DFT (r2SCAN) gives Ba4Mg3 in R-3m an average Bader charge of Ba of 0.86 e and an average Bader charge of Mg of -1.15 e. r2SCAN+U+rVV10 predicts that C12H18MnO14S2 in P-1 has an energy above hull (E_hull) of 106 meV/atom and a ρ of 1.86 g/cc. DFT (r2SCAN) gives Sr(BrO3)2 in Cc an energy above hull (E_hull) of 98 meV/atom, a cohesive energy (E_coh) of 3.12 eV atom⁻¹ and a ρ of 3.97 g/cc. DFT (r2SCAN) gives Mg3In3Sn in P63/m a number of electrons in occupied 5s states per In atom of 1.5, an occupied In 5s band center relative to the Fermi level of -4.92 eV, a number of electrons in occupied 5p states per In atom of 2.3, an occupied In 5p band center relative to the Fermi level of -3.25 eV, a number of electrons in occupied 5s states per Sn atom of 1.6 and an occupied Sn 5s band center relative to the Fermi level of -6.59 eV. DFT (r2SCAN) predicts that Sc3Pd4Ga in P4/mmm has a mean atomic volume of 16.9 Å³/atom. r2SCAN+rVV10 gives the barium indate (100)/monoclinic gallium oxide (100) interface, lattice match 2 a minimum interfacial distance of 1.79 Å. DFT (r2SCAN) gives La3CuO6 in Cmc21 a ∂E_g/∂p of -5.6 meV/GPa, a calculated derivative of the band gap with respect to ln V of 0.64 eV, a calculated change in the smallest direct energy gap per unit volumetric strain of 0.48 eV, a d ln μ/d ln V of the magnetic moment μ of 0.10 and a bulk modulus of 115 GPa. Boltzmann equation in PET-MAD, on a structure that the potential relaxed and DFT didn't gives LuAsO4 in I41/amd (temperature: 300) an average lattice thermal conductivity at room temperature from the Boltzmann transport equation with a machine-learned potential of 9.48 W m⁻¹ K⁻¹, a largest eigenvalue of the κ_l tensor at room temperature (MLIP + BTE) of 12.11 W m⁻¹ K⁻¹, a smallest eigenvalue of κ_lat (ML potential, phonon BTE, T = 300 K) of 8.17 W m⁻¹ K⁻¹, an anisotropy factor κ_lat(max)/κ_lat(min) at room temperature from the BTE with MLIP force constants of 1.48, an average isotopically pure lattice thermal conductivity at room temperature (BTE, machine-learning potential) of 9.50 W m⁻¹ K⁻¹ and a mean relative phonon linewidth at room temperature (BTE, machine-learning potential) of 1.44 %. mTASK gives SiCl3At in Pmn21 (cell parameters taken from SiBr3At) an effective mass of electrons of 3.12 m₀. DFT (r2SCAN) predicts that YPtAg in P-1 has a CIE L* of 70, a color coordinate a* of 3, a CIE 1976 b* coordinate of -1 and a chroma C* of 3. DFT (r2SCAN) gives Ta4Nb2C3As3 in C2/c an average QTAIM atomic volume of Ta of 12.5 Å³, an average QTAIM atomic volume of Nb of 12.5 Å³, an average QTAIM atomic volume of C of 11.8 Å³ and an average QTAIM atomic volume of As of 20.3 Å³. r2SCAN with HSE06 band edges predicts that the point defect N(O) in SrGa2Ge2O8 in P21/c (4e site at (0.26, 0.63, 0.0), most favorable growth conditions for the defect) (remark: further charges may be stable) has a ΔH_f (E_F = E_VBM + E_g/2) of 2.92 eV. HSE06 + spin-orbit coupling predicts that holes in SrYAgSe3 in Cmcm has a Seebeck coefficient at 900 K and a carrier concentration of 1e+18 cm⁻³ of 642 uV/K, a Seebeck coefficient at 900 K and a carrier concentration of 1e+19 cm⁻³ of 445 uV/K, a Seebeck coefficient at 900 K and a carrier concentration of 1e+20 cm⁻³ of 256 uV/K and a Seebeck coefficient at 900 K and a carrier concentration of 1e+21 cm⁻³ of 103 uV/K. r2SCAN with HSE06 band edges gives the point defect Va(Er) in NdEr3S6 in P21/m (2e site at (0.44, 0.25, 0.33), most favorable growth conditions for the defect) (remark: further charges may be stable) an energy of formation for net charge +3 with the electron chemical potential at the VBM of 1.86 eV, an energy of formation for net charge +2 with the electron chemical potential at the VBM of 1.72 eV, an energy of formation for net charge +1 with the electron chemical potential at the VBM of 1.70 eV, an energy of formation for net charge -1 with the electron chemical potential at the VBM of 3.15 eV and an energy of formation for net charge -3 with the electron chemical potential at the VBM of 5.20 eV. DFT (r2SCAN) gives TiTaSi in P-62m a calculated VBM–CBM gap of 0.00 eV. DFT (r2SCAN) predicts that monoclinic KHoW2O8 (temp. 600 K) has a phonon thermal conductivity (κ_ph) of 1.6 W m⁻¹ K⁻¹, a lattice contribution to thermal conductivity in the isotopically pure limit of 1.6 W m⁻¹ K⁻¹, a phonon thermal conductivity for a grain size of 100 nm of 1.5 W m⁻¹ K⁻¹, a lattice thermal diffusivity of 0.54 mm²/s, a C_V of 2.91 MJ/(m³ K) and a heat-capacity-weighted anharmonic phonon linewidth as a percentage of frequency of 4.3.